Formula & Space group & Case & Method & Remark & Formation energy ΔEf with the Fermi level at the center of the bandgap [eV] \\
\hline
zircon-type terbium orthophosphate & - & Mg replacing Tb, optimal growth conditions for forming the defect & r2SCAN with HSE06 band edges & further charges may be stable & -0.33 \\
rhombohedral BaMg3(CO3)4 & R32 & N replacing O, Wyckoff 9e, fractional coordinates (0.59, 0, 0.5), defect formation energy minimized over allowed chemical potentials & r2SCAN with HSE06 band edges & - & 2.02 \\
tetragonal Ba4In2Te2Se5 & P4/mbm & missing Te atom, optimal growth conditions for forming the defect & r2SCAN+rVV10 with HSE06 band edges & further charges may be stable & 1.17 \\
monoclinic Cu2CdGeTe3S & Cm & Te-on-S antisite defect, optimal growth conditions for forming the defect & r2SCAN+rVV10 with HSE06 band edges & - & 0.01 \\
orthorhombic copper selenophosphate & Pmn2_1 & Li replacing Cu, 2a position (0, 0.15, 0), optimal growth conditions for forming this defect & r2SCAN with HSE06 band edges & - & 0.07 \\
orthorhombic magnesium silicon phosphide & Pna2_1 & Mg-on-Si antisite defect, optimal growth conditions for forming the defect & r2SCAN with HSE06 band edges & further charges may be stable & 1.73 \\
cubic Hf3N4 & I-43d & interstitial N, in equilibrium with the phases into which the crystal would decompose & r2SCAN with HSE06 band edges & - & 3.70 \\
WMoSe4 & P-6m2 & Ni on W's site, in the growth that favours it most & r2SCAN+rVV10 with HSE06 band edges & further charges may be stable & 2.41 \\
KSi2P3 & C2/c & interstitial K, in the growth that favours it most & r2SCAN with HSE06 band edges & - & 1.36 \\
Sr3Sc2O6 & I4/mmm & O vacancy, site 8g at 0 0.5 0.08, in the growth that favours it most & r2SCAN with HSE06 band edges & further charges may be stable & -1.66 \\
monoclinic calcium tartrate & C2/c & missing H atom, 8f site at (0.23, 0.22, 0.89), in equilibrium with the host's decomposition products & r2SCAN+rVV10 with HSE06 band edges & - & 1.11 \\
monoclinic C2H9BKN & P2_1/c & S replacing N, at the chemical potentials of the host's decomposition phases & r2SCAN+rVV10 with HSE06 band edges & - & 3.50 \\